compound; space group; system; lab value; theory; remark; result
orthorhombic Ba3 C1 F7 O3 Sc1; Cmcm; antisite fluorine on the oxygen sublattice (F_O), on the 8g position, fractional coordinates 0.1, 0.59, 0.25; -; DFT-HSE06; further charges may be stable; "(+/−) defect level above the top of the valence band 4.01 eV; (+/−) defect level below the bottom of the conduction band 3.13 eV"
ordered Hf0.5Zr0.5O2; Pc; vacancy–fluorine complex (V_Zr–F_O), long-range-ordered alloy; -; DFT-r2SCAN; "F_O–v_Zr(+1) can rearrange into a lower defect; the host may rearrange around F_O–v_Zr(+1); the host may rearrange around F_O–v_Zr(0); F_O–v_Zr can rearrange into a lower defect"; (+/0) defect level above the top of the valence band 0.29 eV
triclinic Hf2 N2 O1; P1; silicon at the nitrogen position (Si_N), position 1a, x/a = 0.98, y/b = 0.2, z/c = 0.92; -; DFT-HSE06; further charges may be stable; "(3+/+) defect level above the top of the valence band 1.95 eV; (3+/+) defect level below the bottom of the conduction band 1.22 eV; (+/−) defect level above the top of the valence band 2.33 eV; (+/−) defect level below the bottom of the conduction band 0.84 eV"
hexagonal B1 O9 Tb3 W1; P63; niobium at the tungsten position (Nb_W); -; r2SCAN with HSE06 band edges; "further charges may be stable; 4f levels left out"; "(+/−) defect level above the top of the valence band 1.25 eV; (+/−) defect level below the bottom of the conduction band 3.61 eV"
SrNiF6; R-3m; Na on Sr's site; -; r2SCAN with HSE06 band edges; further charges may be stable; "(0/−) defect level above the top of the valence band 1.24 eV; (0/−) defect level below the bottom of the conduction band 2.69 eV"
orthorhombic As1 Mg1 P1 Si1; I212121; arsenic-site vacancy (V_As); -; DFT-HSE06; -; "(3+/2+) defect level above the top of the valence band 0.17 eV; (3+/2+) defect level below the bottom of the conduction band 1.72 eV; (2+/+) defect level above the top of the valence band 0.20 eV; (2+/+) defect level below the bottom of the conduction band 1.69 eV; (+/0) defect level above the top of the valence band 0.87 eV; (+/0) defect level below the bottom of the conduction band 1.02 eV"
α-TeO2; P41212; O vacancy; -; r2SCAN with HSE06 band edges; further charges may be stable; "(2+/0) defect level above the top of the valence band 1.87 eV; (2+/0) defect level below the bottom of the conduction band 2.29 eV"
BaGeSiS4; P21/m; N on S's site, site 4f at 0.29 0.5 0.59; -; r2SCAN+rVV10 with HSE06 band edges; -; "(0/−) defect level above the top of the valence band 1.16 eV; (0/−) defect level below the bottom of the conduction band 2.24 eV"
trigonal Ba5 O15 Ta4; P-3m1; native oxygen interstitial (O_i); -; DD-RSH-CAM; further charges may be stable; "(0/2−) defect level above the top of the valence band 4.36 eV; (0/2−) defect level below the bottom of the conduction band 1.27 eV"
triclinic Cu2 O4 W1; P-1; chlorine at the oxygen position (Cl_O), Wyckoff site 2i, x = 0.49, y = 0.45, z = 0.66; -; r2SCAN with HSE06 band edges; -; "(+/0) defect level above the top of the valence band 1.26 eV; (+/0) defect level below the bottom of the conduction band 1.08 eV; (0/−) defect level above the top of the valence band 1.88 eV; (0/−) defect level below the bottom of the conduction band 0.46 eV"
tetragonal Ga2 Se2 Te1; I41md; selenium-site vacancy (V_Se); -; DFT-HSE06; further charges may be stable; "(2+/0) defect level above the top of the valence band 0.47 eV; (2+/0) defect level below the bottom of the conduction band 2.05 eV; (0/2−) defect level above the top of the valence band 1.83 eV; (0/2−) defect level below the bottom of the conduction band 0.70 eV"
monoclinic Sc3 Se6 Y1; P21/m; scandium-site vacancy (V_Sc), atomic position 2e: 0.17, 0.25, 0.6; -; DFT-HSE06; -; "(−/3−) defect level above the top of the valence band 0.36 eV; (−/3−) defect level below the bottom of the conduction band 0.81 eV"
high-temperature clinoenstatite (MgSiO3); -; lithium at the magnesium position (Li_Mg), atomic position 4e: 0, 0.74, 0.25; -; DFT-HSE06; further charges may be stable; "(0/−) defect level above the top of the valence band 0.96 eV; (0/−) defect level below the bottom of the conduction band 5.62 eV"
Au2(SeO3)2(SeO4); Cmc21; interstitial H; -; DFT-HSE06; further charges may be stable; "(+/0) defect level above the top of the valence band 2.23 eV; (+/0) defect level below the bottom of the conduction band 0.44 eV"
rhombohedral In2O3; -; oxygen-site vacancy (V_O); -; DD-RSH-CAM; further charges may be stable; "(2+/+) defect level above the top of the valence band 3.27 eV; (2+/+) defect level below the bottom of the conduction band 0.44 eV; (+/0) defect level above the top of the valence band 3.36 eV; (+/0) defect level below the bottom of the conduction band 0.34 eV"
B4 ZnO; -; nitrogen at the oxygen position (N_O); "ZnO (P63mc): defect level above the valence band 180 meV (for N, acceptor, photoluminescence); ZnO (wurtzite, P63mc): defect level above the valence band 209 meV (for N, acceptor, bulk ZnO, DAP photoluminescence)"; DFT-HSE06; -; "(0/−) defect level above the top of the valence band 1.39 eV; (0/−) defect level below the bottom of the conduction band 1.14 eV"
Ba2OTe; P4/nmm; interstitial Te; -; r2SCAN+rVV10 with HSE06 band edges; -; "(2+/+) defect level above the top of the valence band 0.40 eV; (2+/+) defect level below the bottom of the conduction band 2.21 eV; (+/0) defect level above the top of the valence band 0.63 eV; (+/0) defect level below the bottom of the conduction band 1.98 eV; (0/−) defect level above the top of the valence band 2.30 eV; (0/−) defect level below the bottom of the conduction band 0.31 eV"
monoclinic Al2 Ba2 Ca1 P4; C2/m; vanadium at the aluminum position; -; r2SCAN+rVV10 with HSE06 band edges; -; "(2+/+) defect level above the top of the valence band 0.00 eV; (2+/+) defect level below the bottom of the conduction band 1.01 eV; (+/0) defect level above the top of the valence band 0.36 eV; (+/0) defect level below the bottom of the conduction band 0.65 eV"
V2Te2O9; P21/c; Si on V's site, site 4e at 0.29 0.54 0.26; -; r2SCAN with HSE06 band edges; -; "(0/−) defect level above the top of the valence band 1.22 eV; (0/−) defect level below the bottom of the conduction band 2.01 eV"
tetragonal ordered Ba0.2Sr0.8TiO3; P4/mmm; oxygen-site vacancy (V_O), site multiplicity 2, Wyckoff letter h, frac. coords 0.5 0.5 0.2; -; DFT-HSE06; "further charges may be stable; The perfect crystal gains by a distortion that a defect or a carrier set off in another calculation, so it is probably unstable at 0 K, and these numbers are for the undistorted form"; "(2+/+) defect level above the top of the valence band 3.29 eV; (2+/+) defect level below the bottom of the conduction band 0.00 eV; (+/0) defect level above the top of the valence band 3.29 eV; (+/0) defect level below the bottom of the conduction band 0.00 eV"
glassy Si2N2O; -; germanium at the silicon position (Ge_Si), site-averaged; -; DFT-HSE06; "this method failed its lab check in oxides; a learned potential made the glass"; "(0/−) defect level above the top of the valence band 3.92 eV; (0/−) defect level below the bottom of the conduction band 0.77 eV; (−/2−) defect level above the top of the valence band 2.91 eV; (−/2−) defect level below the bottom of the conduction band 1.78 eV; (0/2−) defect level above the top of the valence band 3.41 eV; (0/2−) defect level below the bottom of the conduction band 1.27 eV"
monoclinic In1 Nb1 O6 Sr2; P21/c; antisite niobium on the indium sublattice (Nb_In); -; DFT-HSE06; -; "(2+/+) defect level above the top of the valence band 3.92 eV; (2+/+) defect level below the bottom of the conduction band 1.36 eV; (+/0) defect level above the top of the valence band 4.29 eV; (+/0) defect level below the bottom of the conduction band 0.99 eV; (0/−) defect level above the top of the valence band 4.41 eV; (0/−) defect level below the bottom of the conduction band 0.87 eV"
tetragonal Ca1 O4 W1; I41/a; antisite calcium on the tungsten sublattice (Ca_W); -; DD-RSH-CAM; further charges may be stable; "(4+/2+) defect level above the top of the valence band 2.07 eV; (4+/2+) defect level below the bottom of the conduction band 5.27 eV; (2+/+) defect level above the top of the valence band 2.49 eV; (2+/+) defect level below the bottom of the conduction band 4.85 eV; (+/0) defect level above the top of the valence band 2.95 eV; (+/0) defect level below the bottom of the conduction band 4.39 eV"
CaTiSiO5; C2/c; Ti vacancy; -; r2SCAN with HSE06 band edges; -; "(4+/3+) defect level above the top of the valence band 1.10 eV; (4+/3+) defect level below the bottom of the conduction band 3.59 eV; (3+/2+) defect level above the top of the valence band 1.45 eV; (3+/2+) defect level below the bottom of the conduction band 3.24 eV; (2+/+) defect level above the top of the valence band 1.45 eV; (2+/+) defect level below the bottom of the conduction band 3.24 eV"
monoclinic ZrO2; -; hydrogen–aluminum complex (H_i–Al_Zr); -; PBE0; the host may rearrange around Al_Zr–H_i(+2); (2+/+) defect level above the top of the valence band 0.62 eV
tetragonal As2 Ba1 Ge2; P42mc; oxygen at the arsenic position (O_As); -; r2SCAN+rVV10 with HSE06 band edges; -; "(+/−) defect level above the top of the valence band 0.42 eV; (+/−) defect level below the bottom of the conduction band 0.27 eV"
YScO3; Pnma; Cl on O's site, site 4c at 0.44 0.25 0.63; -; DFT-HSE06; further charges may be stable; "(+/0) defect level above the top of the valence band 5.66 eV; (+/0) defect level below the bottom of the conduction band 0.67 eV"
monoclinic Ca5 O6 Zn1; C2/m; lanthanum at the calcium position (La_Ca), site multiplicity 4, Wyckoff letter h, frac. coords 0 0.17 0.5; -; DD-RSH-CAM; -; "(+/−) defect level above the top of the valence band 5.94 eV; (+/−) defect level below the bottom of the conduction band 0.62 eV"
cubic Pa3 Rh3 Sb4; I-43d; tin at the antimony position (Sn_Sb); -; DFT-HSE06; -; "(0/−) defect level above the top of the valence band 0.00 eV; (0/−) defect level below the bottom of the conduction band 0.91 eV"
tetragonal ordered Mg0.5Hg0.5SnAs2; I-4; tin-site vacancy (V_Sn), crystallographic site 2d, (x, y, z) = (0, 0.5, 0.75); -; r2SCAN+rVV10 with HSE06 band edges; -; "(2+/0) defect level above the top of the valence band 0.05 eV; (2+/0) defect level below the bottom of the conduction band 0.40 eV"
AgBSe2; I-42d; interstitial H; -; DFT-HSE06; -; "(+/−) defect level above the top of the valence band 0.77 eV; (+/−) defect level below the bottom of the conduction band 1.85 eV"
orthorhombic B3 F1 Mg5 O9; Pnma; fluorine-site vacancy (V_F); -; DD-RSH-CAM; -; "(+/0) defect level above the top of the valence band 6.41 eV; (+/0) defect level below the bottom of the conduction band 3.44 eV; (0/−) defect level above the top of the valence band 7.55 eV; (0/−) defect level below the bottom of the conduction band 2.30 eV"